CaPdSn3 (I4mm) by r²SCAN => mean Bader effective charge Q_B of Ca 1.45 e, mean Bader effective charge Q_B of Pd -0.98 e, mean Bader effective charge Q_B of Sn -0.16 e
monoclinic Pd2Pt8Sb (palladium platinum antimonide) (C2/m, monoclinic) by r²SCAN => mean Bader effective charge Q_B of Pd 0.13 e, mean Bader effective charge Q_B of Pt -0.17 e, mean Bader effective charge Q_B of Sb 1.13 e
Fe13Zn3 (Amm2) by r²SCAN => mean Bader effective charge Q_B of Fe 0.03 e, mean Bader effective charge Q_B of Zn -0.12 e
tetragonal intermetallic Sc3Zn5 (I4/mmm, tetragonal) by r²SCAN => mean Bader effective charge Q_B of Sc 1.42 e, mean Bader effective charge Q_B of Zn -0.85 e
monoclinic intermetallic La4CoPt (C2/c, monoclinic) by r²SCAN => mean Bader effective charge Q_B of La 1.03 e, mean Bader effective charge Q_B of Co -1.80 e, mean Bader effective charge Q_B of Pt -2.33 e
monoclinic BaNbO(IO3)5 (Cc, monoclinic) by r²SCAN => mean Bader effective charge Q_B of Ba 1.72 e, mean Bader effective charge Q_B of Nb 2.84 e, mean Bader effective charge Q_B of I 2.72 e, mean Bader effective charge Q_B of O -1.13 e
orthorhombic Rb2LiCrO4 (rubidium lithium chromium oxide) (Fddd, orthorhombic) by r2SCAN+U => mean Bader effective charge Q_B of Rb 0.88 e, mean Bader effective charge Q_B of Li 0.87 e, mean Bader effective charge Q_B of Cr 2.02 e, mean Bader effective charge Q_B of O -1.16 e
monoclinic intermetallic Pd8Al2Bi (Cm, monoclinic) by r²SCAN => mean Bader effective charge Q_B of Pd -0.54 e, mean Bader effective charge Q_B of Al 1.83 e, mean Bader effective charge Q_B of Bi 0.63 e
monoclinic Sr5Ge5Si2 (C2/m, monoclinic) by r²SCAN => mean Bader effective charge Q_B of Sr 1.34 e, mean Bader effective charge Q_B of Ge -1.11 e, mean Bader effective charge Q_B of Si -0.57 e
CeNi2Sb2 (P4/nmm) by r²SCAN => mean Bader effective charge Q_B of Ce 1.52 e, mean Bader effective charge Q_B of Ni -0.41 e, mean Bader effective charge Q_B of Sb -0.34 e
monoclinic C6H6ClNO2S (Cc, monoclinic) by r2SCAN+rVV10 => mean Bader effective charge Q_B of C -0.02 e, mean Bader effective charge Q_B of H 0.23 e, mean Bader effective charge Q_B of O -1.40 e, mean Bader effective charge Q_B of N -1.48 e, mean Bader effective charge Q_B of S 3.24 e, mean Bader effective charge Q_B of Cl -0.23 e
orthorhombic TlMnVSe3 (thallium manganese vanadium selenide) (Cmcm, orthorhombic) by r²SCAN => mean Bader effective charge Q_B of Tl 0.61 e, mean Bader effective charge Q_B of Mn 1.02 e, mean Bader effective charge Q_B of V 1.37 e, mean Bader effective charge Q_B of Se -1.00 e
V2AlC MAX phase (P63/mmc) by r²SCAN => mean Bader effective charge Q_B of V 1.04 e, mean Bader effective charge Q_B of Al -0.30 e, mean Bader effective charge Q_B of C -1.77 e
orthorhombic RbF·H2O (Pnma, orthorhombic) by r²SCAN => mean Bader effective charge Q_B of Rb 0.90 e, mean Bader effective charge Q_B of O -1.31 e, mean Bader effective charge Q_B of H 0.63 e, mean Bader effective charge Q_B of F -0.85 e
Zr6TiSb2 (P-62m) by r²SCAN => mean Bader effective charge Q_B of Zr 0.81 e, mean Bader effective charge Q_B of Ti -1.14 e, mean Bader effective charge Q_B of Sb -1.84 e
trigonal AgMgScF6 (silver magnesium scandium fluoride) (P-31c, trigonal) by r²SCAN => mean Bader effective charge Q_B of Ag 0.83 e, mean Bader effective charge Q_B of Mg 1.79 e, mean Bader effective charge Q_B of Sc 2.24 e, mean Bader effective charge Q_B of F -0.81 e
trigonal Sr2CdBr6 (strontium cadmium bromide) (P-3, trigonal) by r2SCAN+rVV10 => mean Bader effective charge Q_B of Sr 1.61 e, mean Bader effective charge Q_B of Cd 1.11 e, mean Bader effective charge Q_B of Br -0.72 e
tetragonal intermetallic Mg4PdIn (I4/mcm, tetragonal) by r²SCAN => mean Bader effective charge Q_B of Mg 1.27 e, mean Bader effective charge Q_B of Pd -3.21 e, mean Bader effective charge Q_B of In -1.87 e
monoclinic C7H4N2O2Se (P21, monoclinic) by r2SCAN+rVV10 => mean Bader effective charge Q_B of C 0.12 e, mean Bader effective charge Q_B of H 0.12 e, mean Bader effective charge Q_B of O -0.51 e, mean Bader effective charge Q_B of N -0.45 e, mean Bader effective charge Q_B of Se 0.59 e
hexagonal TmAl3C3 (thulium aluminum carbide) (P63/mmc, hexagonal) by r²SCAN => mean Bader effective charge Q_B of Tm 1.79 e, mean Bader effective charge Q_B of Al 2.35 e, mean Bader effective charge Q_B of C -2.94 e
double perovskite Eu2HoTaO6 by r²SCAN => mean Bader effective charge Q_B of Eu 1.62 e, mean Bader effective charge Q_B of Ho 2.14 e, mean Bader effective charge Q_B of Ta 2.95 e, mean Bader effective charge Q_B of O -1.39 e
cubic intermetallic Sc2CoPt (Fm-3m, cubic) by r²SCAN => mean Bader effective charge Q_B of Sc 1.58 e, mean Bader effective charge Q_B of Co -0.86 e, mean Bader effective charge Q_B of Pt -2.31 e
trigonal CrWMoO6 (chromium tungsten molybdenum oxide) (P-31c, trigonal) by r2SCAN+U => mean Bader effective charge Q_B of Cr 1.87 e, mean Bader effective charge Q_B of W 3.18 e, mean Bader effective charge Q_B of Mo 2.12 e, mean Bader effective charge Q_B of O -1.20 e
orthorhombic ZnBeSe2 (zinc beryllium selenide) (Pmc21, orthorhombic) by r²SCAN => mean Bader effective charge Q_B of Zn 0.83 e, mean Bader effective charge Q_B of Be 1.64 e, mean Bader effective charge Q_B of Se -1.23 e